Calculated properties

r²SCAN+D3(BJ) run on Sr2TeI2 (space group P-3m1, no. 164) finished: onset of the high-absorption region (α ≥ 10/μm) = 3.710 eV, reflectance (589 nm) = 13.68 %, refractive index at a wavelength of 589 nm = 2.174, k at 589 nm = 0.000, refractive index at a wavelength of 193 nm = 2.280, k at 193 nm = 1.664
PBE0 run on Sr2TeSe2 (space group I4/mmm, no. 139) finished: onset of the high-absorption region (α ≥ 10/μm) = 3.168 eV, reflectance (589 nm) = 20.98 %, refractive index at a wavelength of 589 nm = 2.690, k at 589 nm = 0.000, refractive index at a wavelength of 193 nm = 1.942, k at 193 nm = 1.626
DFT-r2SCAN run on ZnGeP2 (space group Fdd2, no. 43) finished: onset of the high-absorption region (α ≥ 10/μm) = 2.338 eV, reflectance (589 nm) = 36.46 %, refractive index at a wavelength of 589 nm = 4.046, refractive index at a wavelength of 193 nm = 1.661, k at 193 nm = 2.698; vs experiment: ZnGeP2 (chalcopyrite, I-42d): refractive index = 3.1 (mid-infrared)
DSH run on Na2TeF6 (space group P312, no. 149) finished: onset of the high-absorption region (α ≥ 10/μm) = 7.872 eV, reflectance (589 nm) = 3.417 %, refractive index at a wavelength of 589 nm = 1.454, k at 589 nm = 0.000, refractive index at a wavelength of 193 nm = 1.619, k at 193 nm = 0.000
DFT-HSE06 run on H4NiO2F2 (space group C2/m) finished: onset of the high-absorption region (α ≥ 10/μm) = 8.255 eV, reflectance (589 nm) = 3.926 %, refractive index at a wavelength of 589 nm = 1.494, k at 589 nm = 0.000, refractive index at a wavelength of 193 nm = 1.601, k at 193 nm = 0.000
GW (G0W0 from HSE06) run on Al3B3N3SbP2 (space group P31m, no. 157), +1.5% biaxial strain in (0001), no Poisson relaxation finished: onset of the high-absorption region (α ≥ 10/μm) = 3.656 eV, reflectance (589 nm) = 22.61 %, refractive index at a wavelength of 589 nm = 2.813, k at 589 nm = 0.025, refractive index at a wavelength of 193 nm = 2.643, k at 193 nm = 1.730
DFT-PBEsol run on RbAgSiCl6 (space group P312, no. 149), under 2 GPa finished: onset of the high-absorption region (α ≥ 10/μm) = 4.956 eV, reflectance (589 nm) = 9.897 %, refractive index at a wavelength of 589 nm = 1.918, k at 589 nm = 0.000, refractive index at a wavelength of 193 nm = 2.241, k at 193 nm = 0.242